crystal & space group & functional & result \\
\hline
LiTlNpF6 & P-31c & r2SCAN & electron density-of-states effective mass 36 m_e; conduction-band effective DOS at 300 K 5.3e+21 cm⁻³; energy separation to the next conduction band of the same spin 0.00 eV; hole density-of-states effective mass 34 m_e; valence band effective density of states N$_v$ at 300 K 4.9e+21 cm⁻³; energy separation to the next valence band of the same spin 0.00 eV \\
RbAuThS$_3$ & Cmcm, #63 & r²SCAN+rVV10 & electron density-of-states effective mass 0.46 m_e; conduction-band effective DOS at 300 K 7.9e+18 cm⁻³; gap to the next-higher conduction band 0.06 eV; hole effective mass m$_h$* 1.3 m_e; hole density-of-states effective mass 3.0 m_e; valence band effective density of states N$_v$ at 300 K 1.3e+20 cm⁻³ \\
NaAgCu$_2$F$_8$ & I-4, #82 & r2SCAN & electron density-of-states effective mass 21 m_e; conduction-band effective DOS at 300 K 2.4e+21 cm⁻³; gap to the next-higher conduction band 0.03 eV; hole effective mass m$_h$* 2.4 m_e; hole density-of-states effective mass 16 m_e; valence band effective density of states N$_v$ at 300 K 1.6e+21 cm⁻³ \\
siliceous ferrierite (SiO2) & Immm & r2SCAN & electron density-of-states effective mass 0.65 m_e; conduction-band effective DOS at 300 K 1.3e+19 cm⁻³; gap to the next-higher conduction band 0.83 eV; hole effective mass m$_h$* 4.1 m_e; hole density-of-states effective mass 5.0 m_e; valence band effective density of states N$_v$ at 300 K 2.8e+20 cm⁻³ \\
Ba3FeGe5O14 & C2 & r²SCAN+U & electron density-of-states effective mass 0.40 m_e; conduction-band effective DOS at 300 K 6.4e+18 cm⁻³; energy separation to the next conduction band of the same spin 1.66 eV; separation between E$_c$↑ and E$_c$↓ 0.00 eV; hole effective mass m$_h$* 13 m_e; hole density-of-states effective mass 7.3 m_e \\
SrCaMo$_2$O$_8$ & I-4m2, #119 & r2SCAN & electron density-of-states effective mass 1.3 m_e; conduction-band effective DOS at 300 K 3.5e+19 cm⁻³; gap to the next-higher conduction band 0.52 eV; hole effective mass m$_h$* 6.3 m_e; hole density-of-states effective mass 11 m_e; valence band effective density of states N$_v$ at 300 K 9.6e+20 cm⁻³ \\
In4ICl3 & Cmmm & r²SCAN+rVV10 & electron density-of-states effective mass 0.32 m_e; conduction-band effective DOS at 300 K 4.6e+18 cm⁻³; gap to the next-higher conduction band 0.28 eV; hole effective mass m$_h$* 0.28 m_e; hole density-of-states effective mass 0.33 m_e; valence band effective density of states N$_v$ at 300 K 4.7e+18 cm⁻³ \\
KBiSnI6 & P312 & r²SCAN+rVV10 & electron density-of-states effective mass 1.1 m_e; conduction-band effective DOS at 300 K 3e+19 cm⁻³; gap to the next-higher conduction band 0.10 eV; hole effective mass m$_h$* 2.5 m_e; hole density-of-states effective mass 4.5 m_e; valence band effective density of states N$_v$ at 300 K 2.4e+20 cm⁻³ \\
C$_{18}$H$_{14}$N$_2$O$_4$ & P-1, #2 & r²SCAN+rVV10 & electron density-of-states effective mass 13 m_e; conduction-band effective DOS at 300 K 1.2e+21 cm⁻³; gap to the next-higher conduction band 0.35 eV; hole effective mass m$_h$* 6.0 m_e; hole density-of-states effective mass 7.7 m_e; valence band effective density of states N$_v$ at 300 K 5.3e+20 cm⁻³ \\
Rb$_4$As$_2$Se$_5$ & Cm, #8 & r²SCAN+rVV10 & electron density-of-states effective mass 1.8 m_e; conduction-band effective DOS at 300 K 5.9e+19 cm⁻³; gap to the next-higher conduction band 0.11 eV; hole effective mass m$_h$* 3.1 m_e; hole density-of-states effective mass 6.3 m_e; valence band effective density of states N$_v$ at 300 K 4e+20 cm⁻³ \\
C16H17IO3 & P-1 & r²SCAN+rVV10 & electron density-of-states effective mass 5.4 m_e; conduction-band effective DOS at 300 K 3.2e+20 cm⁻³; gap to the next-higher conduction band 0.00 eV; hole effective mass m$_h$* 7.5 m_e; hole density-of-states effective mass 7.7 m_e; valence band effective density of states N$_v$ at 300 K 5.4e+20 cm⁻³ \\
RbCeSi2O6 & C2/c & r²SCAN+U & electron density-of-states effective mass 24 m_e; conduction-band effective DOS at 300 K 2.9e+21 cm⁻³; energy separation to the next conduction band of the same spin 0.00 eV; separation between E$_c$↑ and E$_c$↓ 0.72 eV; hole density-of-states effective mass 26 m_e; valence band effective density of states N$_v$ at 300 K 3.4e+21 cm⁻³ \\
NaTaS$_6$ & Cc, #9 & r2SCAN & electron density-of-states effective mass 7.5 m_e; conduction-band effective DOS at 300 K 5.1e+20 cm⁻³; gap to the next-higher conduction band 0.02 eV; hole effective mass m$_h$* 3.7 m_e; hole density-of-states effective mass 5.5 m_e; valence band effective density of states N$_v$ at 300 K 3.3e+20 cm⁻³ \\
CdBeTe$_2$ & I-42d, #122 & r²SCAN+rVV10 & electron density-of-states effective mass 0.68 m_e; conduction-band effective DOS at 300 K 1.4e+19 cm⁻³; gap to the next-higher conduction band 0.00 eV; hole effective mass m$_h$* 0.53 m_e; hole density-of-states effective mass 0.82 m_e; valence band effective density of states N$_v$ at 300 K 1.9e+19 cm⁻³ \\
Rb$_3$UNp$_2$Se$_6$ & C2/m, #12 & r²SCAN+rVV10 & electron density-of-states effective mass 0.68 m_e; conduction-band effective DOS at 300 K 1.4e+19 cm⁻³; energy separation to the next conduction band of the same spin 0.23 eV; separation between E$_c$↑ and E$_c$↓ 0.49 eV; hole effective mass m$_h$* 2.0 m_e; hole density-of-states effective mass 1.8 m_e \\
CdInGaTe$_2$Se$_2$ & C2, #5 & r²SCAN+rVV10 & electron density-of-states effective mass 0.17 m_e; conduction-band effective DOS at 300 K 1.7e+18 cm⁻³; gap to the next-higher conduction band 1.09 eV; hole effective mass m$_h$* 0.41 m_e; hole density-of-states effective mass 0.68 m_e; valence band effective density of states N$_v$ at 300 K 1.4e+19 cm⁻³ \\
CsMgCrCl$_6$ & P312, #149 & r²SCAN+U+rVV10 & electron density-of-states effective mass 10 m_e; conduction-band effective DOS at 300 K 8.5e+20 cm⁻³; energy separation to the next conduction band of the same spin 0.01 eV; separation between E$_c$↑ and E$_c$↓ 1.29 eV; hole effective mass m$_h$* 10 m_e; hole density-of-states effective mass 6.4 m_e \\
Li$_3$Fe$_2$TiO$_6$ & P-1, #2 & r²SCAN+U & electron density-of-states effective mass 7.8 m_e; conduction-band effective DOS at 300 K 5.4e+20 cm⁻³; energy separation to the next conduction band of the same spin 0.00 eV; hole density-of-states effective mass 31 m_e; valence band effective density of states N$_v$ at 300 K 4.3e+21 cm⁻³; energy separation to the next valence band of the same spin 0.68 eV \\
barium calcium tungsten oxide & Fm-3m, #225 & r2SCAN & electron density-of-states effective mass 2.2 m_e; conduction-band effective DOS at 300 K 8.5e+19 cm⁻³; gap to the next-higher conduction band 0.89 eV; hole effective mass m$_h$* 2.5 m_e; hole density-of-states effective mass 8.0 m_e; valence band effective density of states N$_v$ at 300 K 5.7e+20 cm⁻³ \\
LiZn(CO$_3$)(OH) & Pmn2$_1$, #31 & r2SCAN & electron density-of-states effective mass 0.57 m_e; conduction-band effective DOS at 300 K 1.1e+19 cm⁻³; gap to the next-higher conduction band 0.98 eV; hole effective mass m$_h$* 2.7 m_e; hole density-of-states effective mass 11 m_e; valence band effective density of states N$_v$ at 300 K 9.3e+20 cm⁻³ \\
CaZn(SO$_4$)$_2$ & P-3, #147 & r2SCAN & electron density-of-states effective mass 0.54 m_e; conduction-band effective DOS at 300 K 9.9e+18 cm⁻³; gap to the next-higher conduction band 1.15 eV; hole effective mass m$_h$* 3.2 m_e; hole density-of-states effective mass 7.6 m_e; valence band effective density of states N$_v$ at 300 K 5.3e+20 cm⁻³ \\
Cs$_3$NdCr$_3$O$_{12}$ & C2/c, #15 & r2SCAN & electron density-of-states effective mass 21 m_e; conduction-band effective DOS at 300 K 2.4e+21 cm⁻³; gap to the next-higher conduction band 0.00 eV; hole density-of-states effective mass 15 m_e; valence band effective density of states N$_v$ at 300 K 1.4e+21 cm⁻³; E(VB) − E(VB−1) 0.00 eV \\
AlI2Cl & Cm & r²SCAN+rVV10 & electron density-of-states effective mass 2.1 m_e; conduction-band effective DOS at 300 K 7.7e+19 cm⁻³; gap to the next-higher conduction band 1.19 eV; hole effective mass m$_h$* 1.0 m_e; hole density-of-states effective mass 2.4 m_e; valence band effective density of states N$_v$ at 300 K 9.4e+19 cm⁻³ \\
BaAg$_2$CuV$_2$O$_8$ & P-1, #2 & r2SCAN & electron density-of-states effective mass 15 m_e; conduction-band effective DOS at 300 K 1.4e+21 cm⁻³; energy separation to the next conduction band of the same spin 0.18 eV; hole effective mass m$_h$* 17 m_e; hole density-of-states effective mass 12 m_e; valence band effective density of states N$_v$ at 300 K 1.1e+21 cm⁻³ \\
C$_{14}$H$_{12}$B$_2$O$_4$ & P2$_1$/c, #14 & r²SCAN+rVV10 & electron density-of-states effective mass 5.2 m_e; conduction-band effective DOS at 300 K 3e+20 cm⁻³; gap to the next-higher conduction band 0.00 eV; hole effective mass m$_h$* 1.8 m_e; hole density-of-states effective mass 2.9 m_e; valence band effective density of states N$_v$ at 300 K 1.2e+20 cm⁻³ \\
Ba$_2$BiGa$_{11}$O$_{20}$ & Cm, #8 & r2SCAN & electron density-of-states effective mass 0.77 m_e; conduction-band effective DOS at 300 K 1.7e+19 cm⁻³; gap to the next-higher conduction band 0.42 eV; hole effective mass m$_h$* 13 m_e; hole density-of-states effective mass 14 m_e; valence band effective density of states N$_v$ at 300 K 1.2e+21 cm⁻³ \\
Ag(HF$_2$)$_2$ & Fddd, #70 & r²SCAN+rVV10 & electron density-of-states effective mass 15 m_e; conduction-band effective DOS at 300 K 1.5e+21 cm⁻³; energy separation to the next conduction band of the same spin 0.04 eV; hole effective mass m$_h$* 11 m_e; hole density-of-states effective mass 12 m_e; valence band effective density of states N$_v$ at 300 K 1e+21 cm⁻³ \\
Na$_3$Pr(BO$_3$)$_2$ & P2$_1$/c, #14 & r2SCAN & electron density-of-states effective mass 0.55 m_e; conduction-band effective DOS at 300 K 1e+19 cm⁻³; gap to the next-higher conduction band 1.05 eV; hole effective mass m$_h$* 6.5 m_e; hole density-of-states effective mass 7.5 m_e; valence band effective density of states N$_v$ at 300 K 5.1e+20 cm⁻³ \\
Cu2Zn3(SO4)2(OH)6·4H2O & P-1 & r2SCAN & electron density-of-states effective mass 17 m_e; conduction-band effective DOS at 300 K 1.8e+21 cm⁻³; energy separation to the next conduction band of the same spin 1.77 eV; separation between E$_c$↑ and E$_c$↓ 0.01 eV; hole effective mass m$_h$* 5.7 m_e; hole density-of-states effective mass 4.1 m_e \\
ZnSnWO$_6$ & P-31c, #163 & r2SCAN & electron density-of-states effective mass 2.3 m_e; conduction-band effective DOS at 300 K 9e+19 cm⁻³; gap to the next-higher conduction band 0.30 eV; hole effective mass m$_h$* 3.0 m_e; hole density-of-states effective mass 12 m_e; valence band effective density of states N$_v$ at 300 K 1.1e+21 cm⁻³ \\
CsYSe3O8 & P-1 & r2SCAN & electron density-of-states effective mass 3.0 m_e; conduction-band effective DOS at 300 K 1.3e+20 cm⁻³; gap to the next-higher conduction band 0.07 eV; hole effective mass m$_h$* 4.7 m_e; hole density-of-states effective mass 4.6 m_e; valence band effective density of states N$_v$ at 300 K 2.5e+20 cm⁻³ \\
RbNa$_2$AgF$_8$ & P-1, #2 & r2SCAN & electron density-of-states effective mass 12 m_e; conduction-band effective DOS at 300 K 1.1e+21 cm⁻³; energy separation to the next conduction band of the same spin 0.24 eV; hole density-of-states effective mass 20 m_e; valence band effective density of states N$_v$ at 300 K 2.3e+21 cm⁻³; energy separation to the next valence band of the same spin 0.82 eV \\